Calculated properties

Crystal & Space group & Theory & Result \\
\hline
cubic cesium cadmium tribromide & - & r2SCAN+rVV10 & unit-cell volume (5 atoms) 165.9 Å³ \\
Hf$_{4}$Sc$_{4}$RbCsN$_{10}$ & P2/m, No. 10 & DFT-r2SCAN & unit-cell volume (20 atoms) 268.8 Å³ \\
Sc5HfAg4 & P4/mmm & DFT-HSE06 & unit-cell volume (Z = 1) 209.0 Å³ \\
Hf$_{2}$N$_{2}$O & P2$_{1}$/m, No. 11 & DFT-HSE06 & unit-cell volume (10 atoms) 124.5 Å³ \\
AlS2 & P-1 & rev-vdW-DF2 & unit-cell volume 132.6 Å³; number of formula units Z 2 \\
YLiS$_{2}$ & R$\bar{3}$m, No. 166 & r2SCAN+rVV10 & unit-cell volume (hexagonal axes) 241.6 Å³; number of formula units Z 3 \\
RuMoV$_{2}$P$_{4}$ & Pc, No. 7 & DFT-r2SCAN & unit-cell volume 218.2 Å³; number of atoms in the cell 16 \\
ZnTiO3 & Pna21 & DFT-PBE & unit-cell volume (20 atoms) 208.7 Å³ \\
Ca$_{3}$SSe$_{2}$ & P$\bar{3}$m1, No. 164 & DFT-PBEsol & unit-cell volume 146.0 Å³; number of atoms in the cell 6; volume per atom 24.34 Å³ \\
BeZnSnGeP4 & Aem2 & DFT-r2SCAN & unit-cell volume (Z = 4) 640.2 Å³ \\
Ti$_{2}$BC & C2/m, No. 12 & DFT-r2SCAN & unit-cell volume (16 atoms) 171.5 Å³ \\
cubic Y2O3 & Ia-3 & SevenNet-0 (machine-learned potential) & unit-cell volume 1226 Å³; number of formula units Z 16; volume per atom 15.33 Å³ \\
Ga$_{3}$P$_{2}$As & Immm, No. 71 & DFT-PBEsol & unit-cell volume (Z = 2) 206.3 Å³; volume per atom 17.19 Å³ \\
ZrSiO4 & P21/m & DFT-PBE & unit-cell volume 133.9 Å³; number of formula units Z 2; volume per atom 11.16 Å³ \\
NbPbBaNaO$_{6}$ & F$\bar{4}$3m, No. 216 & DFT-PBEsol & unit-cell volume (Z = 4) 560.3 Å³ \\
AlCu$_{2}$Ni & I4/mmm, No. 139 & DFT-r2SCAN & unit-cell volume (Z = 2) 93.20 Å³ \\
NbTe4 & P4/mcc & DFT-PBEsol & unit-cell volume 283.2 Å³; number of atoms in the cell 10 \\
MnCaO$_{2}$ & R$\bar{3}$m, No. 166 & DFT-HSE06 & unit-cell volume (hexagonal axes, 12 atoms) 146.9 Å³ \\
Ga$_{2}$SeS & R3m, No. 160 & PET-OMat-S+D3(BJ) (machine-learned potential) & unit-cell volume (hexagonal axes) 274.7 Å³; number of formula units Z 3; volume per atom 22.89 Å³ \\
thallium tetracyanoborate (TlBC$_{4}$N$_{4}$) & I4$_{1}$/a, No. 88 & DFT-r2SCAN & unit-cell volume 710.8 Å³; number of formula units Z 4 \\
Sn$_{2}$GeSi$_{3}$N$_{8}$ & Cc, No. 9 & DFT-PBEsol & unit-cell volume (56 atoms) 711.9 Å³; volume per atom 12.71 Å³ \\
beta-sodium azide & - & DFT-r2SCAN & unit-cell volume (hexagonal axes, Z = 3) 170.2 Å³; volume per atom 14.19 Å³ \\
Zn4SO3 & Pm-3m & PET-OMAD-S (machine-learned potential) & unit-cell volume 90.64 Å³; number of atoms in the cell 8 \\
MnIn2SnO6 & R3 & DFT-r2SCAN & unit-cell volume (hexagonal axes) 372.5 Å³; number of formula units Z 3 \\